## monoclinic SnCdSbP (space group Cc, No. 9), hydrogen interstitial defect (H_i)
HSE06 hybrid DFT results
(+1/0) charge transition level above the VBM: 0.59 eV
(+1/0) charge transition level below the CBM: 0.00 eV

## CdHgS2 (space group R3m), Cu substituting for Hg, 1 in 7
MACE-MPA-0 (machine-learned potential) results
substitutional energy: 0.05 eV